orthorhombic cesium chromium triiodide (space group No. 60) by r²SCAN+U+rVV10 => Néel temperature T$_N$ 23 K, magnetic ordering temperature in the mean-field approximation 43 K, T$_{CW}$ -25 K, width of the magnon spectrum 6.7 meV, maximum magnon velocity 2.3 km s⁻¹, velocity of the slowest spin waves 1.4 km s⁻¹; vs experiment: CsCrI3 (P63/mmc): Néel temperature = 27 K (neutron diffraction), Curie-Weiss temperature = -163 K (Curie-Weiss fit 77 to 300 K, magnetic susceptibility)